{"compound": "LiNi₃O₄", "space_group": "C2/m, #12", "method": "r2SCAN+U", "unit-cell volume [Å³]": 282.2, "number of formula units Z": 4}
{"compound": "H4B2O4", "space_group": "P21/c", "method": "rVV10", "volume of the conventional unit cell (Z = 4) [Å³]": 350.8, "volume per atom [Å³]": 8.770}